Computed values

Ba3SbBO3 (P63/mmc) by DFT-HSE06 → computed least direct gap 2.44 eV, computed band gap with spin-orbit coupling 2.32 eV